monoclinic V6C5 (C2/m, No. 12)
functional: r2SCAN
density: 5.70 g/cc
decomposition energy ΔEd (compound minus competing phases): -21 meV per atom
E_coh: 6.67 eV/atom
density of states at the Fermi level: 0.56 per eV per atom

α-strontium disilicide
functional: r²SCAN+rVV10
density: 3.44 g/cc
decomposition energy ΔEd (compound minus competing phases): -36 meV per atom
E_coh: 4.30 eV/atom
density of states at the Fermi level: 0.12 per eV per atom
expt.: density 3.45 g/cm³ (cubic, about 1.5 wt% Ca impurity, X-ray density)

Ga3AuBa (I4mm, No. 107)
functional: r2SCAN
density: 7.98 g/cc
E_coh: 3.38 eV/atom
density of states at the Fermi level: 0.40 per eV per atom

TlFeO2 (R-3c)
functional: r²SCAN+rVV10
density: 7.77 g/cc
E_coh: 4.62 eV/atom

ScMnCsTe3 (Cmcm, No. 63)
functional: r2SCAN
density: 4.86 g/cc
decomposition energy ΔEd (compound minus competing phases): -3 meV per atom
E_coh: 3.69 eV/atom

SnTa5HfSb (Pmm2, No. 25)
functional: r2SCAN
density: 14.56 g/cc
E_coh: 6.61 eV/atom
density of states at the Fermi level: 1.07 per eV per atom

W2LuLaN6 (Pc, No. 7)
functional: r²SCAN+rVV10
density: 10.37 g/cc
decomposition energy ΔEd (compound minus competing phases): 29 meV per atom
E_coh: 6.67 eV/atom

Cu2HfSr3Sb4 (I-42d, No. 122)
functional: r2SCAN
density: 5.82 g/cc
decomposition energy ΔEd (compound minus competing phases): 246 meV per atom
E_coh: 3.60 eV/atom

Cu10Te4S13 (Cm, No. 8)
functional: r2SCAN
density: 4.76 g/cc
E_coh: 3.40 eV/atom

BAlN2 (P3m1, No. 156)
functional: PBEsol
density: 3.330 g/cc
mean distance to the closest neighbouring atom: 1.641 Å
lattice parameter a: 2.850 Å
unit cell dimension c: 4.664 Å
average distance from the B site to its 4 nearest neighbors: 1.676 Å

PtBa2LiO6 (Fm-3m, No. 225)
functional: r2SCAN
density: 7.12 g/cc
E_coh: 4.62 eV/atom

dipotassium tetraiodozincate (K2ZnI4) (P21, No. 4)
functional: r²SCAN+rVV10
density: 3.88 g/cc
decomposition energy ΔEd (compound minus competing phases): -13 meV per atom
E_coh: 2.60 eV/atom

Li3Al2Nb3O12 (R3)
functional: LDA
density: 4.70 g/cc

Na2Ti2Sb2O (I4/mmm)
functional: r2SCAN
density: 4.65 g/cc
decomposition energy ΔEd (compound minus competing phases): -47 meV per atom
E_coh: 4.03 eV/atom
density of states at the Fermi level: 0.14 per eV per atom

BaLi4Te3 (R-3m, No. 166)
functional: PBE
density: 4.01 g/cc
decomposition energy ΔEd (compound minus competing phases): 12 meV per atom
E_coh: 3.17 eV/atom

FePtF6 (P-1)
functional: r2SCAN
density: 5.91 g/cc
decomposition energy ΔEd (compound minus competing phases): 36 meV per atom
E_coh: 3.90 eV/atom